Calculated properties

crystal & symmetry & theory & remark & result \\
\hline
MnTiS2Br2 & Pmm2 & rev-vdW-DF2 & - & unit cell volume 130.9 Å³; number of atoms in the cell 6 \\
Mn$_{3}$SiSe$_{5}$ & P2$_{1}$ & r²SCAN+rVV10 & - & cell volume (Z = 4) 895.7 Å³ \\
ScLa$_{2}$AlO$_{6}$ & R-3 & DFT-LDA & - & unit-cell volume (hexagonal axes, Z = 3) 348.5 Å³ \\
lead hexathiohypodiphosphate & P2$_{1}$/c & r²SCAN+rVV10 & - & cell volume V 464.2 Å³; number of formula units Z 2 \\
Lu2Al2GaN5 & R-3m & GGA-PBEsol & - & unit cell volume (hexagonal axes, 30 atoms) 313.9 Å³ \\
ThCr2Si2-type LaCo$_{2}$P$_{2}$ & - & PET-OMat-S (machine-learned potential) & - & cell volume V (10 atoms) 159.5 Å³; volume per atom 15.95 Å³ \\
NaLuS2 & R-3m & PBE+D3 & - & volume of the unit cell (hexagonal axes, Z = 3) 251.9 Å³ \\
SbB$_{2}$N$_{3}$ & Cm & DFT-LDA & doubtful: it relaxed to a cell whose proportions differ from the given one's by over 8% & cell volume 309.4 Å³; number of formula units Z 4 \\
Mg$_{2}$Al & P6$_{3}$/mmc & PBEsol+D3 & - & cell volume 116.9 Å³; number of atoms in the cell 6 \\
lithium niobate & C2/m & GGA-PBE & - & unit-cell volume 251.2 Å³; number of formula units Z 4; volume per atom 12.56 Å³ \\
RhO2 & Fm-3m & GGA-PBE & - & unit cell volume (Z = 4) 119.2 Å³ \\
LaScS3 & P3m1 & GGA-PBE & - & unit-cell volume (5 atoms) 118.0 Å³ \\
Ge$_{2}$SiC & P3m1 & HSE & - & unit cell volume 65.68 Å³; number of atoms in the cell 4; volume per atom 16.42 Å³ \\
inverse spinel magnesium indium sulfide & Imma & GGA-PBEsol & - & volume of the unit cell (28 atoms) 614.6 Å³ \\
HfZr$_{2}$N & Cmmm & BLYP & - & cell volume V (Z = 2) 148.4 Å³ \\
Zn$_{2}$SSe & R-3m & GGA-PBEsol & - & volume of the conventional unit cell (hexagonal axes) 204.8 Å³; number of formula units Z 3; volume per atom 17.06 Å³ \\
PtCuPSe$_{2}$ & Cmc2$_{1}$ & r²SCAN & - & unit cell volume (20 atoms) 370.4 Å³ \\
Cu5Co13O24 & C2 & r²SCAN+U & - & unit-cell volume (Z = 2) 778.7 Å³ \\
Li$_{2}$Sr$_{3}$ & P4$_{2}$/mnm & r²SCAN & - & unit cell volume 850.8 Å³; number of atoms in the cell 20 \\
Li$_{2}$BeAl & F-43m & GGA-PBE & - & cell volume V 210.6 Å³; number of formula units Z 4 \\
MnRuAs$_{2}$ & Pmn2$_{1}$ & r²SCAN & - & cell volume (Z = 2) 125.7 Å³; volume per atom 15.71 Å³ \\
rhodium silicide & P2$_{1}$/c & OFR2 & - & volume of the conventional unit cell (Z = 4) 105.3 Å³; volume per atom 13.16 Å³ \\
CsMnCl3 & Pm-3m & GGA-PBEsol & - & unit-cell volume 125.5 Å³; number of atoms in the cell 5; volume per atom 25.10 Å³ \\
WGe & P4/nmm & GGA-PBEsol & - & volume of the conventional unit cell (Z = 2) 60.26 Å³ \\